Calculated properties

- monoclinic SnGeS2 [#8]: DFT-LDA unit cell volume 167.3 Å³, number of formula units Z 2
- InAl2B3N6 [Cm]: MACE-MPA-0 (machine-learned potential) unit cell volume 213.8 Å³, number of atoms in the cell 24
- NaLi3Cl4 [Pm-3m]: PBE+D3(BJ) unit cell volume 141.1 Å³, number of formula units Z 1
- Li2ThBi2 [P-3m1]: LDA+SOC unit cell volume (5 atoms) 133.0 Å³
- monoclinic Ba3Hf3As5P [#8]: PET-OMat-S (machine-learned potential) unit cell volume 638.0 Å³, number of formula units Z 2
- tetragonal ZnBe4Te5 [#131]: r2SCAN+rVV10 unit cell volume 472.4 Å³, number of atoms in the cell 20
- In5Al2As5Sb2 [R3m]: PET-OMat-S (machine-learned potential) unit cell volume (hexagonal axes) 1248 Å³, number of formula units Z 3, volume per atom 29.71 Å³
- rhombohedral BaPt3 [#166]: SOGGA11 unit cell volume (hexagonal axes, 12 atoms) 302.8 Å³
- hexagonal ordered In0.5Ga0.5S [#186]: SevenNet-0+D3(BJ) (machine-learned potential) unit cell volume 191.7 Å³, number of atoms in the cell 8
- C2I4O2Pt2 [C2/c]: optB88-vdW unit cell volume 1155 Å³, number of formula units Z 4
- La6Ag3Au [Amm2]: MACE-MPA-0 (machine-learned potential) unit cell volume (Z = 2) 589.3 Å³, volume per atom 29.46 Å³
- trigonal LiBeSc5V2N8 [#156]: r2SCAN meta-GGA unit cell volume (17 atoms) 169.8 Å³
- Fe4O5 [Cmcm]: DFT (PBE) (remark: not the ground state) unit cell volume (Z = 4) 364.8 Å³, volume per atom 10.13 Å³
- monoclinic FeMoCl6 [#3]: r2SCAN+U+rVV10 unit cell volume (16 atoms) 356.0 Å³, volume per atom 22.25 Å³
- tetragonal V2Ni [#136]: r2SCAN meta-GGA unit cell volume 365.4 Å³, number of atoms in the cell 30, volume per atom 12.18 Å³
- triclinic Mg13Ag2 [#2]: r2SCAN meta-GGA unit cell volume (15 atoms) 318.4 Å³